Compound	Space group	Functional	Remark	Result
Ge1 Ir2 Sc1	I4/mmm	SevenNet-0 (machine-learned potential)	-	C$_{11}$ -2.85 GPa; C$_{12}$ 385.7 GPa; C$_{13}$ 187.2 GPa; C$_{33}$ 239.7 GPa; C$_{44}$ 10.71 GPa; highest Γ-point phonon frequency of the simulation cell 201.1 1/cm
NaLiGa2Te4	I-4	PET-OMAD-S+D3(BJ) (machine-learned potential)	-	C$_{11}$ 44.48 GPa; C$_{12}$ 25.96 GPa; C$_{13}$ 26.27 GPa; C$_{33}$ 23.89 GPa; C$_{44}$ -1.28 GPa
Au1 Hf1 Mn1 Rh1	F-43m	PET-OMat-S (machine-learned potential)	-	C$_{11}$ 135.2 GPa; C$_{12}$ 149.3 GPa; C$_{44}$ 44.55 GPa
bismuthinite (Bi$_{2}$S$_{3}$)	Pnma	revPBE	it relaxed far from the starting structure; from a calculation that gave no moduli	C$_{11}$ 1.4 GPa; C$_{12}$ 0.9 GPa; C$_{13}$ 3.3 GPa; C$_{33}$ 16.9 GPa; C$_{44}$ 16.9 GPa; C$_{66}$ -0.8 GPa
B3 In1 N3 P1	R3m	GFN1-xTB (tight binding)	doubtful: the cell is unstable against strain in DFT	C$_{11}$ 135.3 GPa; C$_{12}$ 286.0 GPa; C$_{13}$ 137.8 GPa; C$_{33}$ 160.5 GPa; C$_{44}$ 53.95 GPa
MgFe2O4	Imma	LAK	in the model cell's axes, which needn't be the real crystal's	C$_{11}$ 304 GPa; C$_{12}$ 101 GPa; C$_{13}$ 132 GPa; C$_{33}$ 271 GPa; C$_{44}$ 103 GPa; C$_{66}$ 63.7 GPa